First-principles data

[DFT-LDA] ThSi2-type yttrium disilicide: volume of the conventional unit cell (Z = 4) = 220.3 Å³
[r2SCAN+rVV10] PbSc₂O₂ in I4/mmm, No. 139: cell volume (10 atoms) = 172.2 Å³
[PET-OMat-S (machine-learned potential)] In₆Al₂N₇As in Cm, No. 8: unit cell volume (Z = 2) = 509.9 Å³
[r2SCAN+rVV10] BiAlSe₂ in R-3m, No. 166: unit-cell volume (hexagonal axes) = 297.7 Å³, number of formula units Z = 3
[r2SCAN meta-GGA] Sc₂RuAl in Fm-3m, No. 225: unit-cell volume = 283.2 Å³, number of formula units Z = 4
[OFR2] Cd₃MgSeTe₃ in Pmm2, No. 25: unit cell volume = 258.2 Å³, number of formula units Z = 1, volume per atom = 32.28 Å³
[r2SCAN+rVV10] CsInS2 in C2/c: unit cell volume (64 atoms) = 2015 Å³, volume per atom = 31.49 Å³
[PET-OMat-S (machine-learned potential)] W₂CrMo₃ in Amm2, No. 38: unit cell volume (12 atoms) = 183.2 Å³
[DFT (PBEsol)] BeCd₂Se₃ in Cc, No. 9: unit cell volume (24 atoms) = 567.5 Å³
[PET-OMat-S (machine-learned potential)] In₄GaP₅ in Imm2, No. 44: cell volume = 504.7 Å³, number of atoms in the cell = 20, volume per atom = 25.24 Å³
[r2SCAN+rVV10] Li₃SmTb₂Te₆ in C2/m, No. 12: volume of the unit cell (24 atoms) = 690.7 Å³
[DFT (PBEsol)] HfTiSi in I4/mmm: unit cell volume = 200.2 Å³, number of atoms in the cell = 12
[r2SCAN+rVV10] BiSi₂O₄ in R32, No. 155: unit cell volume (hexagonal axes, 126 atoms) = 2327 Å³
[r2SCAN+rVV10] Co₂Al₃ in P-3m1, No. 164: volume of the conventional unit cell = 66.40 Å³, number of atoms in the cell = 5, volume per atom = 13.28 Å³
[DFT (PBEsol)] Fe₆IrRh₂Au₃ in C2/m, No. 12: volume of the conventional unit cell (24 atoms) = 324.8 Å³
[DFT (PBEsol)] CrPt5 in P4/mmm: cell volume (6 atoms) = 86.35 Å³